r²SCAN predicts that a (0001) slab of hafnium ruthenium germanide HfRuGe in P-62m (terminated by Ru3Ge2 over Hf3Ge) has an E_vac − EF of 4.82 eV.